First-principles data

orthorhombic Pt4Zn2CdAl (#38) by HSE06 => calculated Eg 0.0 eV
tetragonal KRbGa2Te4 (#97) by HSE06 => calculated Eg 1.6 eV